Simulation summary

Formula & Symmetry & Functional & Remark & Energy to give off solid Ni [eV per Ni atom] \\
\hline
NiPdSi & Pnma & DFT-r2SCAN & the crystal is unstable & 0.79 \\